DFT results

## manganese aluminum silicide (Mn₄Al₃Si₅) (P4mm, tetragonal)
r²SCAN results
remark: the magnetic order is undecided
magnetic moment: 0.00 μB per formula unit

## lead lutetium selenide (PbLu₂Se₄) (Pnma, orthorhombic)
r2SCAN+rVV10 results
total spin moment: 0.00 μB/formula unit

## gadolinium tantalum iridium antimonide (GdTaIr₂Sb₂) (I4̄2d, tetragonal)
r²SCAN results
total spin moment: 0.00 μB per formula unit

## MgZn2Te3 (Cmc21)
r2SCAN+rVV10 results
net moment per formula unit: 0.00 μB

## Ti₅NiRh₄ intermetallic (P4/mmm, tetragonal)
r²SCAN results
total magnetic moment per formula unit: 0.00 μB

## MnAuGa (P63/mmc)
rev-vdW-DF2+SOC results
remark: other calculations of this phase find no net moment
magnetic moment: 3.43 μB/formula unit

## Sc₂CSe (R3̄m, rhombohedral)
r²SCAN results
total spin moment per formula unit: 0.00 μB

## ScTi3C4 (Pm-3m)
r²SCAN results
total spin moment per formula unit: 0.00 μB

## Cu2NiGeO4 (P2/m)
r2SCAN+U results
total spin moment: 0.00 μB per formula unit

## LiSc₃Ru₂ intermetallic (P3̄m1, trigonal)
r²SCAN results
net magnetic moment: 0.00 μB per formula unit

## Cu₂₄As₇S₃₂At (Cm, monoclinic)
r2SCANh results
net magnetic moment: 0.00 μB/formula unit

## CaAcZn₂ intermetallic (Fm3̄m, cubic)
r²SCAN results
net magnetic moment: 0.00 μB/formula unit